DFT results

1. YAuGe (P6_3mc, #186): DFT-r2SCAN cell volume (Z = 2) 125.4 Å³
2. MgNiFeSnSe4 (Pmmn): r2SCAN+rVV10 volume of the unit cell 689.9 Å³, number of formula units Z 4
3. RaMgF4 (Cmc2_1, #36): DFT-r2SCAN conventional cell volume 357.1 Å³, number of atoms in the cell 24
4. WNi (R-3m, #166): DFT (LDA) unit-cell volume (hexagonal axes) 77.65 Å³, number of formula units Z 3